Simulation summary

Cd5HgS4Se2 (P3m1, No. 156) by PBEsol → lowest ω_opt(Γ) (< 0 if imaginary) 20.56 cm^-1, mean κ_lat (T = 300 K) 3.317 W/(m K), κ_lat ⊥ c at room temperature 3.784 W/(m K), average κL at room temperature (isotopically pure) 3.387 W/(m K)
MoO12P3Ti (R3c, No. 161) by r²SCAN+U (remark: has imaginary modes) → minimum phonon frequency (negative if imaginary) -323 cm^-1, maximum phonon wavenumber 1277 cm^-1
Al11O15N (P1), C on O's site, site 1a at 0.78 0.74 0.99 by HSE06 → (+1/0) CTL above the VBM 2.21 eV, donor ionization energy (+1/0) 3.75 eV, acceptor ionization energy (0/−1) 2.64 eV, (0/−1) CTL below the CBM 3.32 eV, (−1/−2) CTL above the VBM 3.59 eV, (−1/−2) CTL below the CBM 2.36 eV
AgS2Y (P3m1, No. 156) by r²SCAN → constant-volume specific heat capacity at 298 K 0.357 J/(g K)